First-principles data

monoclinic BaSI (C2/m) by derived from diffusion Monte Carlo on cohesion (with LDA's fixed nodes) and from the RPA on formation and cohesion (on r²SCAN's orbitals) -> RPA underestimation of the cohesive energy 0.17 eV atom⁻¹
trigonal Ba2(BO3)Br (P-3m1) by derived from diffusion Monte Carlo on cohesion (with LDA's fixed nodes) and from the RPA on formation and cohesion (on r²SCAN's orbitals) -> RPA underestimation of the cohesive energy 0.28 eV atom⁻¹
urea (CH4ON2) by derived from diffusion Monte Carlo on cohesion (with LDA's fixed nodes) and from the RPA on formation and cohesion (on r²SCAN's orbitals) -> RPA underestimation of the cohesive energy 0.22 eV atom⁻¹
orthorhombic LiCaN (Pnma) by derived from diffusion Monte Carlo on cohesion (with LDA's fixed nodes) and from the RPA on formation and cohesion (on r²SCAN's orbitals) -> RPA underestimation of the cohesive energy 0.16 eV atom⁻¹